Calculations on lutetium bismuth fluoride (LuBiF6) (Pmc2_1, orthorhombic) with r2SCAN meta-GGA yield a net moment of 0.00 μB/formula unit. With HSE06 hybrid DFT, we obtain for CsBF4 (P4/nmm) a net moment of 0.00 μB/formula unit.